DFT results

[DFT (r2SCAN)] Zr-Ti-In compound Zr2Ti2In3 in Cmmm: E_f = -0.3 eV per atom
[DFT (r2SCAN)] NaHSeO4 in P21/c: maximum phonon frequency = 3169 1/cm, maximum ωLO(Γ) = 3169 1/cm, first moment of the normalized phonon density of states = 557 1/cm, Debye temperature θD from the average phonon frequency = 1069 K, largest phonon DOS gap = 1779 1/cm, phonon zero-point energy EZP = 103.6 meV/atom
[r2SCAN+U] strontium copper iron oxide Sr3CuFe2O8 in Pmm2: bulk modulus K = 137 GPa
[HSE06+SOC] Ag2GeS3 in Imm2, n-type carriers: 900 K Seebeck coefficient when doped to 1e+18 carriers per cubic centimeter = -431 uV/K, 900 K Seebeck coefficient when doped to 1e+19 carriers per cubic centimeter = -297 uV/K, 900 K Seebeck coefficient when doped to 1e+20 carriers per cubic centimeter = -170 uV/K
[DFT (r2SCAN)] lithium calcium oxide Li2CaO2 in Pnma: energy of the self-trapped hole level above the valence band maximum = 1.96 eV, self-trapped hole (STH) binding energy = 0.64 eV
[r2SCAN+rVV10 with HSE06 band edges] R-3m GeSb2Te4(0001) on P63/mmc BN(0001): valence band offset ΔEv (positive if lower in BN) = 2.12 eV, conduction band offset ΔEc (positive if lower in BN) = -3.17 eV
[r2SCAN+rVV10] potassium uranium plutonium sulfide K2UPuS4 in P2/m: magnitude of the U spin magnetic moment with spin-orbit coupling = 2.32 μB, magnitude of the Pu spin magnetic moment with spin-orbit coupling = 4.67 μB, total spin magnetic moment with spin-orbit coupling = 7.73 μB per formula unit
[r2SCAN+rVV10] C12H14N4NiO6 in P-1: elastic stiffness constant C24 = 2.3 GPa, elastic stiffness constant C25 = -3.8 GPa, elastic stiffness constant C26 = -4.9 GPa, elastic stiffness constant C34 = -1.5 GPa, elastic stiffness constant C35 = -13.9 GPa, elastic stiffness constant C36 = -5.0 GPa
[DFT (r2SCAN)] Zr(C2O4)(OH)2 in C2/c, temperature: 300 K: third-order anharmonic force in classically sampled thermal configurations as a percent of the harmonic force = 13
[r2SCAN+U] magnesium zinc vanadium oxide Mg6ZnVO8 in P4/mmm: average QTAIM atomic volume of Mg = 4.5 Å^3, average QTAIM atomic volume of Zn = 8.4 Å^3, average QTAIM atomic volume of V = 9.2 Å^3, average QTAIM atomic volume of O = 13.4 Å^3
[DFT (r2SCAN)] Ba-Ag compound Ba3Ag11 in Immm: reflectance at a wavelength of 450 nm = 58 %, reflectance at a wavelength of 550 nm = 60 %, reflectance at a wavelength of 633 nm = 63 %, reflectance at a wavelength of 650 nm = 65 %
[DFT (r2SCAN)] Ti3Se3S in P63/m: per-atom electron population of the occupied Ti(3d) states = 2.9, DOS-weighted average of E − EF over occupied Ti 3d states = -2.52 eV, per-atom electron population of the occupied Se(4p) states = 4.5, DOS-weighted average of E − EF over occupied Se 4p states = -3.76 eV, per-atom electron population of the occupied S(3p) states = 4.6, DOS-weighted average of E − EF over occupied S 3p states = -5.35 eV
[DFT (r2SCAN)] bismuth copper oxide BiCuO3 in P21/c (remark: without LO-TO splitting): highest-frequency Γ mode without LO–TO splitting = 644 1/cm
[hybrid DFT (HSE06)] amorphous Na22.22Si22.22O55.56, iron substitutional on silicon (FeSi), site-averaged (remark: this method failed its lab check; a learned potential made the glass; HSE06 spreads holes too much in silica): effective correlation energy U for charge state -1 = 2.67 eV
[DFT (PBEsol)] Sn2Te3 in R-3m: D(E) averaged from about 0.2 eV below to about 0.2 eV above EF = 0.442 states/eV per atom
[DFT (r2SCAN)] copper indium gallium selenide Cu2InGaSe4 in I-42m: lowest optical-branch frequency at the BZ center (negative for an imaginary mode) = 56.84 1/cm
[DFT (r2SCAN)] K3SF in Pm-3m: hole conductivity effective mass (directional harmonic mean) = 1.100 mₑ, isotropic shear modulus μ (Hill approximation) = 16.42 GPa, E_Hill = 41.22 GPa, c11 = 66.59 GPa, c12 = 8.86 GPa
[vdW-DF-C09] CaMgLaGa in F-43m: V/N = 27 A^3/atom
[r2SCAN+U] CeFe2GeO6 in C2/m: hull distance = 216 meV/atom, mass density = 6.00 g/cc
[DFT (r2SCAN)] zirconium tin oxide ZrSnO4 in I-4m2, temperature: 300 K: third-order anharmonic force in classically sampled thermal configurations as a percent of the harmonic force = 13, Γ_4ph as a percentage of Γ_total for heat-carrying phonons = 6, percentage of κ_lat carried by phonon coherences = 1
[DFT (PBEsol)] Ti-Mo compound TiMo8 in I4/mmm, (110) slab, thickness t = 13.3 Å: E_vac − EF = 4.6 eV
[DFT (r2SCAN)] LaCoCd5 in P4/mmm, on the lattice of LaCoIn5: lowest optical-branch frequency at the BZ center (negative for an imaginary mode) = 30.55 1/cm
[r2SCAN+rVV10] sodium thallium strontium iodide NaTlSrI4 in Imma: Bader partial charge averaged over Na sites = 0.87 e, Bader partial charge averaged over Tl sites = 0.62 e, Bader partial charge averaged over Sr sites = 1.55 e, Bader partial charge averaged over I sites = -0.76 e
[r2SCAN+U] potassium vanadium molybdenum oxide KVMo2O8 in C2/c: Curie temperature = 16 K, magnetic transition temperature from mean-field theory (MFT) = 34 K, Curie–Weiss temperature = 34 K, total magnon bandwidth W_mag = 13 meV
[DFT (r2SCAN)] scandium ruthenium telluride Sc4RuTe in P21/m: bare plasma frequency ωpl = 1.63 eV, rms Fermi velocity ⟨v_F²⟩^(1/2) = 1.74 ×10⁵ m/s, electrical resistivity times electron MFP = 34.8 ×10⁻¹⁶ Ω m², minimum unscreened plasma frequency = 1.38 eV, largest intraband plasma frequency = 1.87 eV, ρλ product along the best axis = 27.6 ×10⁻¹⁶ Ω m²
[DFT (r2SCAN)] Ni2Pt in Cmcm: magnitude of the Ni spin magnetic moment with spin-orbit coupling = 0.89 μB, magnitude of the Pt spin magnetic moment with spin-orbit coupling = 0.37 μB, total spin magnetic moment with spin-orbit coupling = 2.01 μB per formula unit
[hybrid DFT (HSE06)] GaBF4 in Pnma: optical permittivity ε_opt = 2.32, optical index n = 1.52, Δn = 0.007, normal-incidence reflectivity from ε∞ = 0.043, αe = 6.12 Å³ per formula unit
[DFT (r2SCAN)] Cu3AsS4 in P-43m: Fermi-level density of states = 0.24 per eV per atom
[DFT (r2SCAN)] Sc-Hf-Zr compound ScHf2Zr7 in Immm: Fermi-level density of states = 0.94 per eV per atom
[DFT (r2SCAN)] Nb-Pd-Pt compound Nb2Pd6Pt in C2/m: average QTAIM atomic volume of Nb = 12.7 Å^3, average QTAIM atomic volume of Pd = 15.9 Å^3, average QTAIM atomic volume of Pt = 17.7 Å^3
[DFT (r2SCAN)] cobalt zinc antimonide CoZnSb2 in P-3m1: modulus of rigidity = 43 GPa, Young's modulus (Y) = 112 GPa
[DFT (r2SCAN)] Y-Pt-In compound YPtIn5 in P4/mmm: real part of the dielectric function at 633 nm = -3.3, Im(ε) at 633 nm = 29